Computed values

Rb<sub>2</sub>Zn<sub>3</sub>O<sub>4</sub> in C2/c
functional: r2SCAN meta-GGA
vib. entropy (50 K): 27.0 J/(mol K)
vib. entropy (100 K): 82.8 J/(mol K)
vib. entropy (200 K): 178.2 J/(mol K)
vib. entropy (298 K): 251.1 J/(mol K)
vib. entropy (600 K): 395.1 J/(mol K)
vib. entropy (1000 K): 506.7 J/(mol K)

Y<sub>4</sub>SbTe<sub>3</sub> in I4/mmm
functional: r2SCAN+rVV10
energy above the ground-state hull: 12 meV per atom
cohesive energy per atom: 5.00 eV atom⁻¹
N(E<sub>F</sub>): 0.49 per eV per atom
band-structure Sommerfeld coefficient γ<sub>band</sub>: 9.28 mJ/(mol K²)
ρ: 6.14 g/cm^3
formation energy E<sub>f</sub> calculated with spin–orbit coupling (SOC): -1.533 eV atom⁻¹

Sr<sub>6</sub>FeTi<sub>3</sub>O<sub>14</sub> in P4mm
functional: r2SCAN+U
energy above the ground-state hull: 3 meV per atom
N(E<sub>F</sub>): 0.03 per eV per atom
band-structure Sommerfeld coefficient γ<sub>band</sub>: 1.7 mJ/(mol K²)
ρ: 5.12 g/cm^3

Ta<sub>4</sub>GaP in P4/mcc
functional: r2SCAN meta-GGA
energy above the ground-state hull: 50 meV per atom
cohesive energy per atom: 6.87 eV atom⁻¹
N(E<sub>F</sub>): 0.48 per eV per atom
band-structure Sommerfeld coefficient γ<sub>band</sub>: 6.72 mJ/(mol K²)
ρ: 14.19 g/cm^3
formation energy E<sub>f</sub> calculated with spin–orbit coupling (SOC): -0.543 eV atom⁻¹

Sc<sub>3</sub>TaCo<sub>4</sub> in Pmmm
functional: r2SCAN meta-GGA
energy above the ground-state hull: 5 meV per atom
cohesive energy per atom: 5.17 eV atom⁻¹
N(E<sub>F</sub>): 0.32 per eV per atom
band-structure Sommerfeld coefficient γ<sub>band</sub>: 6.08 mJ/(mol K²)
ρ: 7.53 g/cm^3
formation energy E<sub>f</sub> calculated with spin–orbit coupling (SOC): -0.303 eV atom⁻¹

Y4InAlO in Cmcm
functional: r2SCAN meta-GGA
energy above the ground-state hull: 75 meV per atom
cohesive energy per atom: 4.83 eV atom⁻¹
N(E<sub>F</sub>): 0.24 per eV per atom
band-structure Sommerfeld coefficient γ<sub>band</sub>: 3.92 mJ/(mol K²)
ρ: 4.93 g/cm^3

Ti<sub>2</sub>Pt<sub>9</sub>Au in P4/mmm
functional: r2SCAN meta-GGA
energy above the ground-state hull: 1 meV per atom
cohesive energy per atom: 5.98 eV atom⁻¹
N(E<sub>F</sub>): 0.70 per eV per atom
band-structure Sommerfeld coefficient γ<sub>band</sub>: 19.9 mJ/(mol K²)
ρ: 18.52 g/cm^3
formation energy E<sub>f</sub> calculated with spin–orbit coupling (SOC): -0.630 eV atom⁻¹

RuSi in R-3m
functional: GGA-PBEsol
mean coefficient of linear thermal expansion at T = 300 K: 7.864 10⁻⁶/K
average Grüneisen parameter at 300 K: 2.200
isobaric heat capacity C<sub>p</sub> at T = 300 K: 44.78 J/(mol K)
standard entropy at 298.15 K: 46.82 J/(mol K)

CoNi<sub>5</sub> in P2/m, +1% biaxial strain parallel to (100)
functional: PBEsol+DMFT
Sommerfeld coefficient γ: 140.40 mJ/(mol K²)

HfZrTi<sub>2</sub>Al<sub>3</sub> in Amm2
functional: PBEsol+DMFT
Sommerfeld coefficient γ: 10.976 mJ/(mol K²)

VW2Al in Ama2
functional: r2SCAN meta-GGA
cohesive energy per atom: 6.21 eV atom⁻¹
N(E<sub>F</sub>): 0.42 per eV per atom
band-structure Sommerfeld coefficient γ<sub>band</sub>: 3.96 mJ/(mol K²)
ρ: 12.53 g/cm^3
formation energy E<sub>f</sub> calculated with spin–orbit coupling (SOC): -0.152 eV atom⁻¹

MnFe<sub>3</sub>Si<sub>4</sub> in R3, -1.6% biaxial strain parallel to (0001)
functional: PBEsol+DMFT
Sommerfeld coefficient γ: 24.808 mJ/(mol K²)